{"compound": "(Bi0.9585V0.0415)2Te3", "space_group": "R-3m, #166", "system": "random solid solution", "method": "r²SCAN+rVV10", "mean sizes of spin moments in atomic spheres (V) [μB]": 2.09}
{"compound": "VAl0.75Pt2.25", "space_group": "I4/mmm, #139", "system": "random solid solution", "method": "r²SCAN", "mean sizes of spin moments in atomic spheres (V) [μB]": 1.69}